First-principles data

YMgPd$_{2}$ [P4/mmm] by r2SCAN → C$_{abs}$/V of a small sphere in water (400–700 nm) 29 μm²/μm³, C$_{abs}$/V of a small sphere in water (700–1350 nm) 5.7 μm²/μm³
GeSiTe$_{3}$ [C2] by HSE06 → computed band gap E$_{g}$ 1.7 eV